r2SCAN predicts that Sr5BiP2F (I4/mcm) has a unit-cell volume of 1050 Å³, a number of atoms in the cell of 36 and a volume per atom of 29.17 Å³.